First-principles data

Q: What does DFT-r2SCAN give for Zn<sub>2</sub>Cd<sub>2</sub>STe<sub>3</sub> [P3m1, #156]?
A: The volume of the conventional unit cell is 235.7 Å³ and the number of formula units Z is 1.